Calculated properties

r²SCAN+rVV10 gives Tl$_3$F$_7$ (C2/c) a unit-cell volume (40 atoms) of 658.8 Å³.